{"formula": "monoclinic HfO2", "sg": "P21/c", "case": "C on O's site next to S on O's site", "xc": "r2SCAN", "remark": "C_O–S_O(+6) may not be converged; the host may rearrange around C_O(+6); C_O(+6) may not be converged; a level of C_O–S_O may be missing", "binding energy (positive if they attract) (C_O(+6) + S_O(0) → C_O–S_O(+6)) [eV]": 1.64}